Computed values

- Sr2MgHfS5 [Cmc21]: DFT-r2SCAN shear modulus 25.8 GPa, Young's modulus 63.9 GPa, Poisson ratio 0.24, density 4.20 g/cm³, hydrostatic bulk modulus 39.3 GPa, universal anisotropy index 0.70